DFT results

- cesium bismuth telluride CsBiTe₂ [R-3m, #166]: r2SCAN total magnetic moment per formula unit 0.00 μB
- Ba3Zn2Al2 [Pbcm]: r2SCAN magnetic moment per formula unit 0.3 μB
- MgO₁₂P₃ScTi [R3c, #161]: r2SCAN+U net magnetic moment 0.00 μB per formula unit
- KPrGeSe4 [P21]: r2SCAN (remark: 4f moments left out) M_tot per f.u. 0.00 μ_B
- Sr39LaCu15HgO64 [P1]: r2SCAN+U net magnetic moment 0.00 μB per formula unit
- Fe8Co [I4/mmm]: r2SCAN magnetic moment 23.00 μB per formula unit
- EuAl₄ intermetallic [I4/mmm, #139]: PBE M_tot 6.95 μB per formula unit
- cesium yttrium selenide CsYSe₄ [P4/nbm, #125]: r2SCAN net moment 0.00 μB/formula unit